Simulation summary

Mg₂CdHgZnSe₅ (space group Cm), on the lattice of Mg2CdHgZnS5; GGA-PBEsol (remark: doubtful); average high-frequency dielectric constant: 6.787; static refractive index n(0) averaged over directions: 2.605
zinc indium aluminum selenide ZnInAlSe₄ (space group I4̄); GGA-PBEsol; average high-frequency dielectric constant: 7.323; static refractive index n(0) averaged over directions: 2.706